- La3Pd2Ag (R-3c): DFT-r2SCAN conventional cell volume (hexagonal axes) 1030 Å³, number of formula units Z 6
- Na3TbCd2Pb2 (Fmm2): DFT-r2SCAN cell volume V (Z = 4) 832.6 Å³, volume per atom 26.02 Å³
- Ti6In2N (P-3m1): DFT-PBEsol conventional cell volume (Z = 1) 142.3 Å³
- MgCdHgS3 (P3m1): DFT (LDA) cell volume V (6 atoms) 142.4 Å³
- NaTiHg (Pbcm): DFT-r2SCAN cell volume 1616 Å³, number of atoms in the cell 72
- BaSeS (P4/mbm): DFT-r2SCAN cell volume (12 atoms) 356.8 Å³
- InAlBi2 (I-42d): GAM cell volume V 627.3 Å³, number of formula units Z 4
- B5N2As2Sb (R3m): MACE-MPA-0 (machine-learned potential) unit cell volume (hexagonal axes, 30 atoms) 349.8 Å³
- ZrTi4Co (P4/mmm): DFT-HSE06 unit cell volume (6 atoms) 102.2 Å³
- CuInS2 (R3m): PET-MAD-S 1.6+D3(BJ) (machine-learned potential) cell volume (hexagonal axes) 230.6 Å³, number of atoms in the cell 12
- Y2Co3Si (P63/mmc): DFT-r2SCAN unit cell volume 191.8 Å³, number of formula units Z 2
- Ga3Al3Sb5P (Cm): DFT-PBEsol unit cell volume (24 atoms) 656.5 Å³
- MgHg2ZnTe4 (P3m1): mBEEF unit-cell volume (8 atoms) 263.8 Å³
- L12 NbRu3 (Pm-3m): rMS-RPBEl unit cell volume (4 atoms) 57.88 Å³
- HoBi2O4I (P4/mmm): DFT-PBEsol unit cell volume 143.7 Å³, number of formula units Z 1, volume per atom 17.96 Å³
- Na3Ba3Ca3ScB6N12 (R3m): DFT-r2SCAN volume of the conventional unit cell (hexagonal axes) 1252 Å³, number of formula units Z 3
- Ba3NiO4 (R-3c): PET-OMat-S (machine-learned potential) volume of the conventional unit cell (hexagonal axes, Z = 6) 922.3 Å³, volume per atom 19.22 Å³
- Fr5O6At (C2/m): r²SCAN+rVV10 cell volume (24 atoms) 591.8 Å³
- Rb2MgHgF6 (Fm-3m): DFT-r2SCAN unit cell volume 627.6 Å³, number of formula units Z 4
- Hf3O4 (I-4m2): DFT-r2SCAN unit-cell volume 166.7 Å³, number of atoms in the cell 14
- Na2Ga2GeSn (P-6m2): SevenNet-l3i5 (machine-learned potential) volume of the unit cell (6 atoms) 133.6 Å³
- Ti2N2S (Cmc21): DFT-PBEsol cell volume V (Z = 4) 353.1 Å³
- TiV3O8 (C2/m): DFT-PBEsol unit-cell volume 235.3 Å³, number of atoms in the cell 24, volume per atom 9.805 Å³
- Au (Fm-3m): DFT-r2SCAN unit cell volume (4 atoms) 70.16 Å³, volume per atom 17.54 Å³